Within r2SCAN meta-GGA, SrAu5 (F-43m) is found to have a states at the Fermi level per eV per atom of its element (Sr 4d) of 0.23 and a states at the Fermi level per eV per atom of its element (Au 5d) of 0.062. Ni2Rh4GaAl (P4/mmm) was studied in r2SCAN meta-GGA, where its states at the Fermi level per eV per atom of its element (Ni 3d) equals 1.72, its states at the Fermi level per eV per atom of its element (Rh 4d) equals 0.71, its states at the Fermi level per eV per atom of its element (Ga 4s) equals 0.020, its states at the Fermi level per eV per atom of its element (Ga 4p) equals 0.13 and its states at the Fermi level per eV per atom of its element (Al 3p) equals 0.12. Within r2SCAN meta-GGA, Au2Mg3Pd (P4/mmm) is found to have a states at the Fermi level per eV per atom of its element (Pd 4d) of 0.16 and a states at the Fermi level per eV per atom of its element (Au 5d) of 0.051. Hf6N (P-31c) was studied in r2SCAN meta-GGA, where its states at the Fermi level per eV per atom of its element (Hf 5d) equals 0.68 and its states at the Fermi level per eV per atom of its element (N 2p) equals 0.059. Within r2SCAN meta-GGA, Ni12CuZn3 (P4/mmm) is found to have a states at the Fermi level per eV per atom of its element (Ni 3d) of 0.73, a states at the Fermi level per eV per atom of its element (Cu 3d) of 0.28 and a states at the Fermi level per eV per atom of its element (Zn 3d) of 0.023. Within r2SCAN meta-GGA, InNb4Ta (C2/m) is found to have a states at the Fermi level per eV per atom of its element (Ta 5d) of 0.60, a states at the Fermi level per eV per atom of its element (Nb 4d) of 1.03, a states at the Fermi level per eV per atom of its element (In 5s) of 0.037 and a states at the Fermi level per eV per atom of its element (In 5p) of 0.32. Within r2SCAN meta-GGA, Pd6SnAs (P4/mmm) is found to have a states at the Fermi level per eV per atom of its element (Pd 4d) of 0.35, a states at the Fermi level per eV per atom of its element (Sn 5s) of 0.053, a states at the Fermi level per eV per atom of its element (Sn 5p) of 0.26, a states at the Fermi level per eV per atom of its element (As 4s) of 0.050 and a states at the Fermi level per eV per atom of its element (As 4p) of 0.90. Within r2SCAN meta-GGA, Fr4Pa3Si4O17 (C2/m) is found to have a states at the Fermi level per eV per atom of its element (Pa 6d) of 0.004, a states at the Fermi level per eV per atom of its element (Pa 5f) of 3.54, a states at the Fermi level per eV per atom of its element (Si 3p) of 0.001 and a states at the Fermi level per eV per atom of its element (O 2p) of 0.001. V2W3Mo2 (C2/m) was studied in r2SCAN meta-GGA, where its states at the Fermi level per eV per atom of its element (V 3d) equals 0.59, its states at the Fermi level per eV per atom of its element (W 5d) equals 0.29 and its states at the Fermi level per eV per atom of its element (Mo 4d) equals 0.27. Within r2SCAN meta-GGA, Ca4Pt (Pm-3m) is found to have a states at the Fermi level per eV per atom of its element (Ca 3d) of 0.49 and a states at the Fermi level per eV per atom of its element (Pt 5d) of 0.068. Within r2SCAN meta-GGA, BaCa4Sr2 (P3m1) is found to have a states at the Fermi level per eV per atom of its element (Ba 5d) of 0.81, a states at the Fermi level per eV per atom of its element (Sr 4d) of 0.53 and a states at the Fermi level per eV per atom of its element (Ca 3d) of 0.38. Within r2SCAN meta-GGA, La2Rh4InSb3 (P-4m2) is found to have a states at the Fermi level per eV per atom of its element (La 5d) of 0.68, a states at the Fermi level per eV per atom of its element (La 4f) of 0.079, a states at the Fermi level per eV per atom of its element (Rh 4d) of 0.54, a states at the Fermi level per eV per atom of its element (In 5s) of 0.049, a states at the Fermi level per eV per atom of its element (In 5p) of 0.49 and a states at the Fermi level per eV per atom of its element (Sb 5s) of 0.019. AuGaY2 (P2_1/m) was studied in r2SCAN meta-GGA, where its states at the Fermi level per eV per atom of its element (Y 4d) equals 0.47, its states at the Fermi level per eV per atom of its element (Au 5d) equals 0.051, its states at the Fermi level per eV per atom of its element (Ga 4s) equals 0.012 and its states at the Fermi level per eV per atom of its element (Ga 4p) equals 0.28. Within r2SCAN meta-GGA, AuBi2Sc6 (P-62m) is found to have a states at the Fermi level per eV per atom of its element (Sc 3d) of 0.80, a states at the Fermi level per eV per atom of its element (Au 5d) of 0.075, a states at the Fermi level per eV per atom of its element (Bi 6s) of 0.007 and a states at the Fermi level per eV per atom of its element (Bi 6p) of 0.049. BaNiZn3 (Pm-3m) was studied in r2SCAN meta-GGA, where its states at the Fermi level per eV per atom of its element (Ba 5d) equals 0.69, its states at the Fermi level per eV per atom of its element (Ni 3d) equals 0.30 and its states at the Fermi level per eV per atom of its element (Zn 3d) equals 0.004. Bi3In3La2 (Pmmm) was studied in r2SCAN+rVV10, where its states at the Fermi level per eV per atom of its element (La 5d) equals 0.43, its states at the Fermi level per eV per atom of its element (La 4f) equals 0.16, its states at the Fermi level per eV per atom of its element (In 5s) equals 0.062, its states at the Fermi level per eV per atom of its element (In 5p) equals 0.30, its states at the Fermi level per eV per atom of its element (Bi 6s) equals 0.040 and its states at the Fermi level per eV per atom of its element (Bi 6p) equals 0.35. Within r2SCAN meta-GGA, AlC2GaTi4 (P-6m2) is found to have a states at the Fermi level per eV per atom of its element (Ti 3d) of 0.52, a states at the Fermi level per eV per atom of its element (Ga 4s) of 0.025, a states at the Fermi level per eV per atom of its element (Ga 4p) of 0.12, a states at the Fermi level per eV per atom of its element (Al 3p) of 0.12 and a states at the Fermi level per eV per atom of its element (C 2p) of 0.023. ordered Hf0.75Zr0.25Al2 (P3m1) was studied in r2SCAN meta-GGA, where its states at the Fermi level per eV per atom of its element (Hf 5d) equals 0.63, its states at the Fermi level per eV per atom of its element (Zr 4d) equals 0.71 and its states at the Fermi level per eV per atom of its element (Al 3p) equals 0.047. Within r2SCAN meta-GGA, SSbSc2 (R-3m) is found to have a states at the Fermi level per eV per atom of its element (Sc 3d) of 0.77, a states at the Fermi level per eV per atom of its element (Sb 5s) of 0.006, a states at the Fermi level per eV per atom of its element (Sb 5p) of 0.14 and a states at the Fermi level per eV per atom of its element (S 3p) of 0.051. Within r2SCAN meta-GGA, Ga8Mn4Y (I4/mmm) is found to have a states at the Fermi level per eV per atom of its element (Y 4d) of 0.49, a states at the Fermi level per eV per atom of its element (Mn 3d) of 0.74, a states at the Fermi level per eV per atom of its element (Ga 4s) of 0.051 and a states at the Fermi level per eV per atom of its element (Ga 4p) of 0.20. B4Co4Dy (P4_2/nmc) was studied in r2SCAN meta-GGA, where its states at the Fermi level per eV per atom of its element (Dy 5d) equals 0.29, its states at the Fermi level per eV per atom of its element (Co 3d) equals 0.55 and its states at the Fermi level per eV per atom of its element (B 2p) equals 0.17. hexagonal Laves phase GdRu2 was studied in r2SCAN meta-GGA, where its states at the Fermi level per eV per atom of its element (Gd 5d) equals 0.36, its states at the Fermi level per eV per atom of its element (Gd 4f) equals 0.029 and its states at the Fermi level per eV per atom of its element (Ru 4d) equals 1.15. Fe8Mg3Nb (R3m) was studied in r2SCAN meta-GGA, where its states at the Fermi level per eV per atom of its element (Nb 4d) equals 0.71 and its states at the Fermi level per eV per atom of its element (Fe 3d) equals 0.62. CuIrZr2 (Pmc2_1) was studied in r2SCAN meta-GGA, where its states at the Fermi level per eV per atom of its element (Zr 4d) equals 0.87, its states at the Fermi level per eV per atom of its element (Ir 5d) equals 0.21 and its states at the Fermi level per eV per atom of its element (Cu 3d) equals 0.091. Within r2SCAN+U, Ag3NpI2Br6 (C2/m) is found to have a states at the Fermi level per eV per atom of its element (Ag 4d) of 0.50, a states at the Fermi level per eV per atom of its element (Np 6d) of 0.10, a states at the Fermi level per eV per atom of its element (Np 5f) of 0.13, a states at the Fermi level per eV per atom of its element (I 5p) of 1.16 and a states at the Fermi level per eV per atom of its element (Br 4p) of 0.24.